Calculated properties

PET-OMat-S (machine-learned potential) predicts that L10 VPt has a unit cell volume of 28.52 Å³ and a number of atoms in the cell of 2.
DFT-PBEsol predicts that tetragonal Li3Ag2 (space group P4/mmm, No. 123) has a volume of the unit cell of 158.5 Å³ and a number of atoms in the cell of 10.
DFT-r2SCAN gives monoclinic Na3Sr2CaIn3O9 (space group C2, No. 5) a unit cell volume (Z = 4) of 969.1 Å³ and a volume per atom of 13.46 Å³.
DFT-r2SCAN gives rhombohedral MgHg6Se6Te (space group R3m, No. 160) a unit-cell volume (hexagonal axes) of 1262 Å³ and a number of formula units Z of 3.
DFT (LDA) gives TaMoS2Se2 (space group P3m1) a unit cell volume of 113.3 Å³, a number of formula units Z of 1 and a volume per atom of 18.88 Å³.
r2SCAN+SOC predicts that V3Ag4 (space group P6/mmm) has a conventional cell volume (7 atoms) of 108.2 Å³.
r2SCAN+rVV10 gives trigonal Bi3OBr7 (space group P3m1, No. 156) a unit cell volume of 352.5 Å³, a number of atoms in the cell of 11 and a volume per atom of 32.05 Å³.
HSEsol predicts that orthorhombic Gd3Cd7 (space group Cmmm, No. 65) has a unit cell volume of 466.1 Å³, a number of formula units Z of 2 and a volume per atom of 23.31 Å³.
DFT-PBEsol predicts that rhombohedral Mg2Hg2SSe3 (space group R3m, No. 160) has a unit-cell volume (hexagonal axes) of 639.5 Å³, a number of formula units Z of 3 and a volume per atom of 26.65 Å³.
TPSS gives tetragonal RuAl2 (space group I4/mmm, No. 139) a unit cell volume of 82.97 Å³ and a number of atoms in the cell of 6.
r2SCAN0 gives cristobalite-like BPO4 a volume of the conventional unit cell (Z = 2) of 125.0 Å³.
SevenNet-l3i5 (machine-learned potential) predicts that tetragonal PtAu2 (space group I4/mmm, No. 139) has a cell volume (6 atoms) of 103.7 Å³.
DFT-r2SCAN predicts that GaSc2N3 (space group Amm2) has a conventional cell volume of 304.5 Å³ and a number of formula units Z of 4.
DFT-r2SCAN predicts that orthorhombic Ni29Al5P5 (space group Pmmm, No. 47) has a unit cell volume (39 atoms) of 434.1 Å³.
DFT-r2SCAN predicts that tetragonal Sr2Ca2In2N (space group I41/amd, No. 141) has a unit cell volume of 770.3 Å³ and a number of atoms in the cell of 28.
DFT-PBEsol gives tetragonal Ag2HgGeTe4 (space group I-42m, No. 121) a unit cell volume of 500.1 Å³ and a number of formula units Z of 2.
PET-MAD-S 1.6 (machine-learned potential) gives tetragonal Ga2PBi (space group I-42d, No. 122) a cell volume of 405.7 Å³ and a number of atoms in the cell of 16.
DFT-PBEsol gives B2 RuSi a unit cell volume (2 atoms) of 24.66 Å³.
DFT-HSE06 predicts that tetragonal Pd2FeAu (space group P4/mmm, No. 123) (remark: doubtful: it relaxed to a cell whose proportions differ from the given one's by over 8%) has a cell volume (4 atoms) of 61.01 Å³.
DFT-HSE06 predicts that rhombohedral CdMgS2 (space group R3m, No. 160) has a unit cell volume (hexagonal axes) of 578.1 Å³ and a number of formula units Z of 6.
r2SCAN+rVV10 gives hexagonal Ag2TiNbS4 (space group P63/mmc, No. 194) a unit-cell volume of 302.4 Å³ and a number of formula units Z of 2.
DFT-PBEsol predicts that ScPt2Sn (space group Cmcm) has a unit-cell volume (Z = 4) of 291.2 Å³.
DFT-r2SCAN predicts that rhombohedral Fe4PtNi3 (space group R3m, No. 160) has a unit cell volume (hexagonal axes) of 291.2 Å³, a number of atoms in the cell of 24 and a volume per atom of 12.14 Å³.
r2SCAN+rVV10 gives monoclinic NiMnFeS3 (space group P21/m, No. 11) a volume of the unit cell (Z = 2) of 207.8 Å³.
DFT-PBEsol predicts that Ti4CoPd (space group P4/mmm) has a unit cell volume of 87.98 Å³ and a number of atoms in the cell of 6.
DFT-r2SCAN predicts that trigonal Ti7V2Sn2C8 (space group P3m1, No. 156) has a conventional cell volume (Z = 1) of 220.4 Å³.
DFT (LDA) predicts that chalcopyrite CuAlSe2 has a volume of the unit cell (Z = 4) of 331.7 Å³.
DFT-r2SCAN gives cubic Li (space group Im-3m, No. 229) a unit-cell volume of 42.04 Å³ and a number of atoms in the cell of 2.
DFT-r2SCAN predicts that tetragonal Li2ZnZrO4 (space group I-4m2, No. 119) has a cell volume of 158.7 Å³, a number of formula units Z of 2 and a volume per atom of 9.920 Å³.
DFT-r2SCAN gives Zn5S4Te (space group R3m) a unit cell volume (hexagonal axes) of 637.5 Å³ and a number of formula units Z of 3.
SevenNet-l3i5 (machine-learned potential) predicts that monoclinic Ca2LaLuCu2Se6 (space group Pm, No. 6) has a volume of the unit cell (12 atoms) of 299.8 Å³.
DFT-r2SCAN gives rhombohedral TlCuF6 (space group R-3, No. 148) a conventional cell volume (hexagonal axes) of 309.4 Å³, a number of formula units Z of 3 and a volume per atom of 12.89 Å³.